Simulation summary

## intermetallic LiMgYAg in Pmm2, superlattice with 2/2 periodicity
DFT-r2SCAN results
energy of formation: -0.12 eV/atom

## NaBrF₂ in P6₃/mmc
PET-MAD-S 1.6+D3(BJ) (machine-learned potential) results
energy of formation: -1.89 eV/atom